a-Ge0.19As0.11Se0.7 by r²SCAN+D3 (remark: a learned potential made the glass) → per-atom formation energy -0.114 eV atom⁻¹
amorphous silicon aluminum yttrium oxynitride (Al/(Si+Al+Y) = 0.35, Y/(Si+Al+Y) = 0.23, N/(N+O) = 0.11) by r²SCAN (remark: a learned potential made the glass) → per-atom formation energy -2.975 eV atom⁻¹
amorphous Si78Al11Ta11 oxide by r²SCAN (remark: a learned potential made the glass) → per-atom formation energy -2.926 eV atom⁻¹